DFT results

Task: estimate the DFT-PBEsol result for PdS [P42/mmc].
Answer: Hill-averaged shear modulus G$_H$ 20.24 GPa, aggregate Young's modulus Y (VRH) 57.36 GPa, single-crystal elastic constant C11 155.8 GPa, single-crystal elastic constant C12 56.02 GPa, single-crystal elastic constant C13 112.9 GPa and single-crystal elastic constant C33 248.7 GPa

Q: What does DFT-PBEsol give for LuAsO3 [R-3c]?
A: The lowest zone-center optical phonon frequency (negative if imaginary) is -304.9 cm^-1.

Q: What does DFT-r2SCAN give for Os$_5$Hf$_3$Sc$_4$ [P3m1, no. 156]?
A: The magnetic moment per atom is 0.00 Bohr magnetons per atom.

Q: What does DFT-r2SCAN give for Mn$_2$ReLiH$_6$ [Fm$\bar{3}$m, no. 225]?
A: The highest magnetic moment on any atom is 4.18 μ_B, the magnetisation μ$_{0M}$ is 0.00 T and the FM stabilisation energy against the most favourable competing order is -184 meV per magnetic atom.

Q: What does DFT-r2SCAN give for CaBa$_2$Br$_6$ [Immm, no. 71]?
A: The E$_{form}$ is -2.42 eV per atom.

Q: What does PET-OMAD-S (machine-learned potential) give for MoHfC [P3m1, no. 156]?
A: The E$_{form}$ is -0.49 eV per atom.

Task: estimate the DFT-PBE result for BiMg$_3$Li$_4$ [Im$\bar{3}$m, no. 229].
Answer: volumetric mass density 3.138 g/cc, nearest-neighbor distance averaged over all atoms 2.985 Å, lattice parameter a 6.895 Å, average distance between Bi and its 12 nearest neighbours 3.139 Å and average distance between Mg and its 12 nearest neighbours 3.139 Å

Q: What does DFT-PBEsol give for ScTaO$_4$ (scandium tantalate) [I$\bar{4}$m2, no. 119]?
A: The single-crystal elastic constant C13 is 123.9 GPa, the single-crystal elastic constant C33 is 188.9 GPa, the single-crystal elastic constant C44 is 32.69 GPa, the ν$_H$ is 0.358, the longitudinal sound speed in the polycrystalline material is 6.411 km s⁻¹ and the polycrystalline shear wave velocity is 3.016 km s⁻¹.

Task: estimate the DFT-PBEsol result for Mg$_2$BaSe$_3$ [Cmc2$_1$, no. 36].
Answer: volumetric mass density 3.78 g/cc

Q: What does PBEsol+DMFT at 600 K, paramagnetic give for MnSr$_2$O$_3$Cl [P4/nmm, no. 129] (double counting: following, kelvin: 600)?
A: The paramagnetic DFT+DMFT gap is 1.0 eV, the maximum persistent local moment μ$_{loc}$ (one Cartesian component, paramagnetic DMFT) is 3.8 μ_B and the largest unscreened (instantaneous) local moment along one axis within DMFT is 3.93 μ_B.

Task: estimate the DFT-r2SCAN result for Ag (silver) [Fm$\bar{3}$m, no. 225].
Answer: DOS near E$_F$ (about ±0.2 eV) 0.258 states/eV per atom, average Fermi velocity 14.71 10⁵ m/s, direction-averaged Drude plasma frequency 9.344 eV and direction-averaged ρλ 8.493 10⁻¹⁶ Ω m²
As measured, Ag (Fm-3m) has a plasma energy of 9.2 eV (optical constants).

Q: What does DFT-r2SCAN give for VIrO$_4$ [Pmmm, no. 47]?
A: The volumetric mass density is 8.30 g/cc, the signed distance to the hull of all other phases (positive above) is 33 meV atom⁻¹, the cohesive energy per atom is 5.63 eV per atom and the density of states at the Fermi level is 0.30 per eV per atom.